compound; symmetry; theory; result
wurtzite MgO; P63mc; PBE; "unit-cell volume 49.77 Å³; number of formula units Z 2"
CsCo2P2; I4/mmm; MACE-MPA-0 (machine-learned potential); "unit-cell volume 200.8 Å³; number of formula units Z 2; volume per atom 20.08 Å³"
Te11Se; C2, monoclinic; PBEsol; "unit-cell volume 754.2 Å³; number of atoms in the cell 24; volume per atom 31.43 Å³"
MnCo4Ni5; Cmmm; r²SCAN; "unit-cell volume 218.0 Å³; number of atoms in the cell 20"
titanium monosilicide; Cmmm, orthorhombic; PBE; "unit-cell volume (4 atoms) 58.39 Å³; volume per atom 14.60 Å³"
Zn2Ga2Sn2Bi5Sb; C2, monoclinic; PET-OMat-S (machine-learned potential); unit-cell volume (Z = 2) 837.2 Å³
Zr4Co4ZnAg; C2/m; SOGGA; "unit-cell volume (Z = 2) 309.5 Å³; volume per atom 15.48 Å³"
L10 AgPd; -; PET-MAD-S 1.6 (machine-learned potential); "unit-cell volume (Z = 1) 32.13 Å³; volume per atom 16.06 Å³"
ruthenium monosilicide; C2/m, monoclinic; HSE12s; unit-cell volume (8 atoms) 114.0 Å³
Zn3BeO4; I-42m; HSE06+D3; unit-cell volume (Z = 2) 162.2 Å³
PbCu2SiS4; Ama2, orthorhombic; HSE06; "unit-cell volume 652.2 Å³; number of atoms in the cell 32"
YPt2O6; P-31m, trigonal; r²SCAN; "unit-cell volume 112.8 Å³; number of formula units Z 1; volume per atom 12.53 Å³"
Ti2VWSi8; C222, orthorhombic; PET-MAD-S 1.6 (machine-learned potential); unit-cell volume (24 atoms) 319.1 Å³
Fe3AlGe; Pm-3m, cubic; PBEsol; unit-cell volume (Z = 1) 77.92 Å³
ScInSn; I41/amd, tetragonal; PBE; "unit-cell volume 562.8 Å³; number of formula units Z 8; volume per atom 23.45 Å³"
Pd3Au3In2; Pmmm, orthorhombic; PBEsol; unit-cell volume (8 atoms) 133.0 Å³
Te4As3PI4; P3m1, trigonal; PET-OMat-S+D3(BJ) (machine-learned potential); "unit-cell volume 373.1 Å³; number of formula units Z 1; volume per atom 31.09 Å³"
chalcopyrite MgSnAs2; I-42d, tetragonal; r²SCAN; "unit-cell volume 442.2 Å³; number of atoms in the cell 16"
TeSe3O8; Pm, monoclinic; HSE06+D3(BJ); "unit-cell volume 170.7 Å³; number of formula units Z 1; volume per atom 14.22 Å³"
MnRhBi3; Cmmm, orthorhombic; r2SCAN+rVV10; unit-cell volume (20 atoms) 500.2 Å³
MnFeNi4Ga2; P4/mmm, tetragonal; PBEsol; "unit-cell volume 91.57 Å³; number of atoms in the cell 8; volume per atom 11.45 Å³"
NaBaAs; P63/mmc, hexagonal; optPBE-vdW; "unit-cell volume (6 atoms) 188.6 Å³; volume per atom 31.44 Å³"
In4AlP2N3; Imm2, orthorhombic; PBEsol; "unit-cell volume 356.4 Å³; number of formula units Z 2"
Mg4HgO5; C2/m, monoclinic; SG4; "unit-cell volume 208.2 Å³; number of formula units Z 2"